Calculations on Bi₂Mg₂Ca (No. 164) with DFT (PBE) yield a conventional cell volume (Z = 1) of 153.5 Å³. Calculations on Hg₂CdTe₃ (No. 36) with r2SCAN meta-GGA yield a conventional cell volume (24 atoms) of 852.0 Å³ and a volume per atom of 35.50 Å³. Calculations on AgCd2GaSe4 (I-42m) with DFT (PBEsol) yield a conventional cell volume of 419.6 Å³, a number of formula units Z of 2 and a volume per atom of 26.22 Å³. With r2SCAN meta-GGA, we obtain for Sn₂BaF₆ (No. 15) a conventional cell volume of 661.7 Å³ and a number of formula units Z of 4. With r2SCAN meta-GGA, we obtain for Ti2Pt3Ag (C2/m) a conventional cell volume of 1143 Å³ and a number of formula units Z of 12. Calculations on Ag4I3Br (I-42m) with SevenNet-0 (machine-learned potential) yield a conventional cell volume of 564.3 Å³ and a number of formula units Z of 2. Calculations on MnMgO₂ (No. 166) with DFT-LDA (remark: not the ground state) yield a conventional cell volume (hexagonal axes, Z = 3) of 117.4 Å³. With PBEsol+U, we obtain for TiHfO₄ (No. 119) a conventional cell volume (12 atoms) of 152.9 Å³. Calculations on MgCa₃Ge₂ (No. 224) with PET-OMAD-S (machine-learned potential) yield a conventional cell volume of 338.2 Å³, a number of atoms in the cell of 12 and a volume per atom of 28.19 Å³. Calculations on Ga₃Ir (No. 136) with SCAN yield a conventional cell volume of 273.3 Å³, a number of formula units Z of 4 and a volume per atom of 17.08 Å³. With r2SCAN meta-GGA, we obtain for Nb₃B₄Se (No. 187) a conventional cell volume of 89.92 Å³, a number of formula units Z of 1 and a volume per atom of 11.24 Å³. Calculations on Al₃InSb₂P₂ (No. 156) with r2SCAN meta-GGA yield a conventional cell volume of 208.9 Å³, a number of formula units Z of 1 and a volume per atom of 26.11 Å³. With r2SCAN+SOC, we obtain for WRe₂V₃P₆ (No. 162) a conventional cell volume of 163.2 Å³ and a number of atoms in the cell of 12. Calculations on tetragonal TlSe (I4/mcm) with DFT-LDA yield a conventional cell volume of 419.5 Å³, a number of formula units Z of 8 and a volume per atom of 26.22 Å³. With PBE+U, we obtain for Fe₃BiLi₄O₈ (No. 166) a conventional cell volume (hexagonal axes) of 505.4 Å³ and a number of formula units Z of 3. Calculations on Sn₂AlPd₂NiHf₃Li (No. 44) with r2SCANh yield a conventional cell volume of 362.2 Å³, a number of atoms in the cell of 20 and a volume per atom of 18.11 Å³. With DFT-LDA, we obtain for NpS (Fm-3m) a conventional cell volume of 154.5 Å³ and a number of atoms in the cell of 8. With r2SCAN meta-GGA, we obtain for Al₆MoTi (No. 65) a conventional cell volume (16 atoms) of 241.9 Å³ and a volume per atom of 15.12 Å³. With HSE06+D3(BJ), we obtain for TiW3S7Te (P3m1) a conventional cell volume (Z = 1) of 212.8 Å³ and a volume per atom of 17.74 Å³. Calculations on TiFeSr₂O₆ (No. 166) with r2SCAN meta-GGA yield a conventional cell volume (hexagonal axes, 60 atoms) of 700.2 Å³. With MACE-MPA-0 (machine-learned potential), we obtain for Hf₂ZrO₆ (No. 21) a conventional cell volume of 458.6 Å³ and a number of formula units Z of 2. Calculations on AlGaAsSb (No. 156) with r2SCAN meta-GGA yield a conventional cell volume (4 atoms) of 103.3 Å³ and a volume per atom of 25.84 Å³. With CHGNet 0.3.0 (machine-learned potential), we obtain for Ca2N (R-3m) (remark: doubtful: it relaxed to a cell whose proportions differ from the given one's by over 8%) a conventional cell volume (hexagonal axes, 9 atoms) of 242.2 Å³. Calculations on CdHf₃C₂ (No. 194) with PET-OMAD-S (machine-learned potential) yield a conventional cell volume of 186.6 Å³, a number of atoms in the cell of 12 and a volume per atom of 15.55 Å³.